Calculated properties

Ra₂TiO₄ (P2₁/c)
functional: DFT (r2SCAN)
calculated Eg^dir: 4.64 eV

Cs₂C₇N₁₀ (P1)
functional: hybrid DFT (HSE06)
calculated Eg^dir: 3.34 eV

Pd₃BrCl₅ (Cm)
functional: hybrid DFT (HSE06)
calculated Eg^dir: 2.32 eV

Bi₂SiO₅ (Cmc2₁)
functional: hybrid DFT (HSE06)
calculated Eg^dir: 4.02 eV

ThOsTe3 (Cmcm)
functional: hybrid DFT (HSE06)
calculated Eg^dir: 0.83 eV

AgCuB₂S₄ (I4̄)
functional: HSEsol
calculated Eg^dir: 2.93 eV
mass density: 4.51 g/cm3

SrBe₂F₆ (C2)
functional: DFT (r2SCAN)
calculated Eg^dir: 8.41 eV

Li₇N₂Cl (C2/m)
functional: hybrid DFT (HSE06)
calculated Eg^dir: 2.24 eV